Q: What does r²SCAN+U give for olivine-type NiLiAsO$_4$?
A: The net spin moment is 0.00 μB/atom.

Q: What does r²SCAN+U give for FrFe(SeO4)2 (space group R-3)?
A: The net spin moment is 0.00 μB/atom.

Task: estimate the r²SCAN result for AlNiPt$_2$Co$_2$ (space group C2/m) (+3% uniaxial strain along [001]) (remark: doubtful: the cells may be in different spin or electronic states, so their differences needn't come from the stated change).
Answer: net spin moment 0.74 μB/atom

Q: What does GGA-PBEsol give for TiY$_2$N$_3$ (space group Immm)?
A: The net spin moment is 0.00 μB/atom.

Task: estimate the r²SCAN+rVV10 result for HfBi6Te2 (space group P-3m1).
Answer: net spin moment 0.00 μB/atom

Task: estimate the GGA-PBEsol result for Mn$_2$CaO$_3$ (space group Immm).
Answer: net spin moment 1.63 μB/atom

Task: estimate the r²SCAN result for Ga$_6$Ti$_{10}$C (space group P$\bar{3}$1m).
Answer: net spin moment 0.00 μB/atom

Q: What does r²SCAN+U give for U$_4$PbO$_{12}$ (space group C2/m)?
A: The net spin moment is 0.00 μB/atom.